Computed values

crystal & space group & functional & result \\
\hline
tetragonal Fr$_{2}$SeCl$_{4}$ & I4/mmm & r2SCAN + spin-orbit coupling & valence spin splitting 0.00 meV; valence spin splitting coefficient α 0.00 eV Å; conduction spin splitting 0.00 meV; conduction spin splitting coefficient α 0.00 eV Å \\
monoclinic Sn(BF$_{4}$)I & C2/m & r2SCAN + spin-orbit coupling & valence spin splitting 0.00 meV; valence spin splitting coefficient α 0.00 eV Å; conduction spin splitting 0.00 meV; conduction spin splitting coefficient α 0.00 eV Å \\
monoclinic C$_{12}$H$_{8}$Cl$_{2}$N$_{2}$Pb & C2/c & r2SCAN + spin-orbit coupling & valence spin splitting 0.00 meV; valence spin splitting coefficient α 0.00 eV Å; conduction spin splitting 0.00 meV; conduction spin splitting coefficient α 0.00 eV Å \\
Ta4S9Br8 & I4mm & r2SCAN + spin-orbit coupling & valence spin splitting 0.00 meV; conduction spin splitting 6 meV; conduction spin splitting coefficient α 0.07 eV Å \\
RbNaPbO3 & C2/c & r2SCAN + spin-orbit coupling & valence spin splitting 0.00 meV; valence spin splitting coefficient α 0.00 eV Å; conduction spin splitting 0.00 meV; conduction spin splitting coefficient α 0.00 eV Å \\
Li5AlS4 & P21/m & r2SCAN + spin-orbit coupling & valence spin splitting 0.00 meV; valence spin splitting coefficient α 0.00 eV Å; conduction spin splitting 0.00 meV; conduction spin splitting coefficient α 0.00 eV Å \\
NaHg2O2I & P6222 & r2SCAN + spin-orbit coupling & valence spin splitting 8 meV; valence spin splitting coefficient α 0.15 eV Å; conduction spin splitting 0.00 meV \\
monoclinic Na$_{2}$LiPaS$_{4}$ & P2/m & r2SCAN + spin-orbit coupling & valence spin splitting 0.00 meV; valence spin splitting coefficient α 0.00 eV Å; conduction spin splitting 0.00 meV; conduction spin splitting coefficient α 0.00 eV Å \\
cubic KNa$_{3}$Pa$_{4}$O$_{12}$ & Im$\bar{3}$ & r2SCAN + spin-orbit coupling & valence spin splitting 0.00 meV; valence spin splitting coefficient α 0.00 eV Å; conduction spin splitting 0.00 meV; conduction spin splitting coefficient α 0.00 eV Å \\
monoclinic C$_{12}$H$_{11}$IN$_{2}$S & Cc & r2SCAN + spin-orbit coupling & valence spin splitting 8 meV; conduction spin splitting 0.00 meV \\
HIO3 & P212121 & r2SCAN + spin-orbit coupling & valence spin splitting 31 meV; conduction spin splitting 110 meV; conduction spin splitting coefficient α 0.65 eV Å \\
monoclinic KAuBr$_{4}$ & P2$_{1}$/c & r2SCAN + spin-orbit coupling & valence spin splitting 0.00 meV; valence spin splitting coefficient α 0.00 eV Å; conduction spin splitting 0.00 meV; conduction spin splitting coefficient α 0.00 eV Å \\
monoclinic AgTeO$_{3}$ & P2$_{1}$/c & r2SCAN + spin-orbit coupling & valence spin splitting 0.00 meV; valence spin splitting coefficient α 0.00 eV Å; conduction spin splitting 0.00 meV; conduction spin splitting coefficient α 0.00 eV Å \\
monoclinic CsBePaS$_{4}$ & P2$_{1}$/m & r2SCAN + spin-orbit coupling & valence spin splitting 0.00 meV; valence spin splitting coefficient α 0.00 eV Å; conduction spin splitting 0.00 meV; conduction spin splitting coefficient α 0.00 eV Å \\
orthorhombic GaGeF$_{5}$ & Immm & r2SCAN + spin-orbit coupling & valence spin splitting 0.00 meV; valence spin splitting coefficient α 0.00 eV Å; conduction spin splitting 0.00 meV; conduction spin splitting coefficient α 0.00 eV Å \\
triclinic C$_{32}$H$_{30}$N$_{6}$O$_{6}$V$_{2}$ & P$\bar{1}$ & r2SCAN + spin-orbit coupling & valence spin splitting 0.00 meV; valence spin splitting coefficient α 0.00 eV Å; conduction spin splitting 0.00 meV; conduction spin splitting coefficient α 0.00 eV Å \\
monoclinic CsRbCu$_{2}$ZrSe$_{4}$ & P2 & r2SCAN + spin-orbit coupling & valence spin splitting 21 meV; valence spin splitting coefficient α 0.13 eV Å; conduction spin splitting 0.00 meV; conduction spin splitting coefficient α 0.08 eV Å \\
Li3CuSe2 & Ibam & r2SCAN + spin-orbit coupling & valence spin splitting 0.00 meV; valence spin splitting coefficient α 0.00 eV Å; conduction spin splitting 0.00 meV; conduction spin splitting coefficient α 0.00 eV Å \\
monoclinic ordered Hg$_{0.5}$Cd$_{0.5}$Cl$_{2}$ & C2/m & r2SCAN + spin-orbit coupling & valence spin splitting 0.00 meV; valence spin splitting coefficient α 0.00 eV Å; conduction spin splitting 0.00 meV; conduction spin splitting coefficient α 0.00 eV Å \\
monoclinic Rb$_{2}$BeO$_{2}$ & C2/m & r2SCAN + spin-orbit coupling & valence spin splitting 0.00 meV; valence spin splitting coefficient α 0.00 eV Å; conduction spin splitting 0.00 meV; conduction spin splitting coefficient α 0.00 eV Å \\
CdPdH2F8 & C2/m & r2SCAN + spin-orbit coupling & valence spin splitting 0.00 meV; valence spin splitting coefficient α 0.00 eV Å; conduction spin splitting 0.00 meV; conduction spin splitting coefficient α 0.00 eV Å \\
triclinic C$_{2}$H$_{3}$N$_{3}$O$_{4}$SZn & P$\bar{1}$ & r2SCAN + spin-orbit coupling & valence spin splitting 0.00 meV; valence spin splitting coefficient α 0.00 eV Å; conduction spin splitting 0.00 meV; conduction spin splitting coefficient α 0.00 eV Å \\
triclinic C$_{10}$H$_{9}$BrO$_{2}$ & P$\bar{1}$ & r2SCAN + spin-orbit coupling & valence spin splitting 0.00 meV; valence spin splitting coefficient α 0.00 eV Å; conduction spin splitting 0.00 meV; conduction spin splitting coefficient α 0.00 eV Å \\
alpha-Mg2P2O7 & P21/c & r2SCAN + spin-orbit coupling & valence spin splitting 0.00 meV; valence spin splitting coefficient α 0.00 eV Å; conduction spin splitting 0.00 meV; conduction spin splitting coefficient α 0.00 eV Å \\
monoclinic NaGa(SO$_{4}$)$_{2}$ & C2/m & r2SCAN + spin-orbit coupling & valence spin splitting 0.00 meV; valence spin splitting coefficient α 0.00 eV Å; conduction spin splitting 0.00 meV; conduction spin splitting coefficient α 0.00 eV Å \\
PdCr(NH3)4O4 & I41/amd & r2SCAN + spin-orbit coupling & valence spin splitting 0.00 meV; valence spin splitting coefficient α 0.00 eV Å; conduction spin splitting 0.00 meV; conduction spin splitting coefficient α 0.00 eV Å \\
tetragonal Rb$_{2}$NaInBr$_{6}$ & I4/m & r2SCAN + spin-orbit coupling & valence spin splitting 0.00 meV; valence spin splitting coefficient α 0.00 eV Å; conduction spin splitting 0.00 meV; conduction spin splitting coefficient α 0.00 eV Å \\
rubidium cerium fluoride Rb3CeF7 & Cm, monoclinic & r2SCAN + spin-orbit coupling & valence spin splitting 0.00 meV; conduction spin splitting 1 meV \\
monoclinic KTlSiSe$_{3}$ & C2/m & r2SCAN + spin-orbit coupling & valence spin splitting 0.00 meV; valence spin splitting coefficient α 0.00 eV Å; conduction spin splitting 0.00 meV; conduction spin splitting coefficient α 0.00 eV Å \\
Te2I2Br2 & P1 & r2SCAN + spin-orbit coupling & valence spin splitting 220 meV; conduction spin splitting 23 meV; conduction spin splitting coefficient α 0.54 eV Å \\
orthorhombic CaLaCuSe$_{3}$ & Pnma & r2SCAN + spin-orbit coupling & valence spin splitting 0.00 meV; valence spin splitting coefficient α 0.00 eV Å; conduction spin splitting 0.00 meV; conduction spin splitting coefficient α 0.00 eV Å \\
monoclinic AgGe$_{2}$BO$_{6}$ & C2/c & r2SCAN + spin-orbit coupling & valence spin splitting 0.00 meV; valence spin splitting coefficient α 0.00 eV Å; conduction spin splitting 0.00 meV; conduction spin splitting coefficient α 0.00 eV Å \\